DFT results

CrPt₆Sn [#123] / DFT (r2SCAN) / electrons per atom (filled shells, Cr 3d) 4.9 / band centre from the Fermi level (filled shells, Cr 3d) -2.00 eV / electrons per atom (filled shells, Pt 5d) 9.0 / band centre from the Fermi level (filled shells, Pt 5d) -3.50 eV / electrons per atom (filled shells, Sn 5s) 1.4 / band centre from the Fermi level (filled shells, Sn 5s) -8.34 eV
ordered Y₂Ge₀.₅Si₀.₅S [#119] / DFT (r2SCAN) / electrons per atom (filled shells, Y 4d) 2.0 / electrons per atom (filled shells, Ge 4s) 1.4 / band centre from the Fermi level (filled shells, Ge 4s) -7.91 eV / electrons per atom (filled shells, Ge 4p) 3.2 / band centre from the Fermi level (filled shells, Ge 4p) -1.40 eV / electrons per atom (filled shells, Si 3p) 3.2